[the Boltzmann equation for a metal (r²SCAN, scaled by Ziman's formula, with PBEsol's spin-orbit correction)] cubic AuZnGa [F-43m, No. 216]: phonon-limited resistivity at 77 K by Ziman's formula in r2SCAN, with any correction for spin-orbit coupling = 2.05 μΩ cm
[DFT (r2SCAN)] Rb2Mg3HgF12 [R-3m]: nearest neighbours (Mg–F) = 1.93 Å, nearest neighbours (Hg–F) = 2.09 Å, nearest neighbours (Rb–F) = 3.01 Å
[r²SCAN+rVV10 with HSE06 band edges] ZnGa2Te4(100) grown on MgAl2O4(100): valence offset (film less substrate) = 4.66 eV, conduction offset (film less substrate) = -1.07 eV
[hybrid DFT (HSE06)] tetragonal Ba2HfS4 [I4/mmm, No. 139]: volume = 27 Å³/atom